Calculated properties

With r2SCAN meta-GGA, we obtain for IrAsP (P2_1/c, #14) a hole effective mass at 14° from [10−1] of 0.25 m_0, a hole eff. mass (b direction) of 0.29 m_0 and a hole effective mass at 14° from [101] of 1.3 m_0.
With r2SCAN+rVV10, we obtain for C3H9N9O2 (P2_1, #4) a hole effective mass along a of 6.6 m_0.
Calculations on Li4MnSnW2O12 (P1, #1) with r2SCAN+U yield a hole effective mass at 12° from [1−10] of 3.1 m_0, a hole effective mass at 15° from [110] of 8.4 m_0 and an out-of-plane hole effective mass (⊥ ab) of 17 m_0.
With r2SCAN+rVV10, we obtain for CsAuPuTe3 (P2_1/m, #11) a hole effective mass mh* at 2° from [100] of 0.85 m_0, a hole eff. mass (b direction) of 3.9 m_0 and a hole effective mass at 2° from the c* axis of 10 m_0.